[strained cells' levels (r2SCAN, without spin-orbit coupling)] orthorhombic Cu2 S1 Se2 Si1 (Cmc2₁): electron deformation potential = 6.2 eV
[strained cells' levels (r2SCAN, without spin-orbit coupling)] tetragonal As1 Ga1 Se4 (I-4), temperature: 900, bands: hse06, carriers: electrons, doping: 19: electron deformation potential = 1.3 eV